{"formula": "ZrNiSi3", "sg": "Cmmm", "xc": "phonons alone in r²SCAN, at 300 K", "mean free path of electrons at 300 K in r2SCAN [nm]": 8.9}
{"formula": "zirconium tantalum carbide (ZrTaC2)", "sg": "P4/mmm", "case": "1/1 SL", "xc": "PET-OMat-S (machine-learned potential)", "volume [Å³/atom]": 12.0}
{"formula": "niobium oxide (NbO)", "sg": "Pm-3m", "xc": "GGA-PBEsol", "lattice constant a [Å]": 4.189, "density [g/cm³]": 7.381, "mean distance to the nearest neighbour [Å]": 2.094, "experiment": "a = 4.211 Å (X-ray diffraction), density = 7.26 g/cm³ (fcc)"}
{"formula": "B3 Cl6 N3", "sg": "R3", "xc": "r²SCAN+D4", "volume [Å³/atom]": 18.7}
{"formula": "yttrium iron oxide (YFeO3)", "sg": "P6_3cm", "xc": "r²SCAN+U", "calculated least direct gap [eV]": 1.93, "experiment": "YFeO3 (Pnma): band gap = 2.6 eV (n-type electrode)"}
{"formula": "silver copper niobium selenide (Ag2CuNbSe4)", "sg": "I222", "xc": "HSE", "calculated least direct gap [eV]": 2.02}
{"formula": "zinc-blende SiGe", "sg": "F-43m", "case": "-2.4% biaxial strain in the (001) plane, other dimensions held", "xc": "DFT-LDA", "energy relative to the unstrained cell [meV/atom]": 15.41, "mean in-plane stress, positive in tension [GPa]": -5.147}
{"formula": "Si1 Te2", "sg": "P-3m1", "case": "atomically thin sheet, 1-layer slab", "xc": "DFT-LDA", "work function [eV]": 5.04}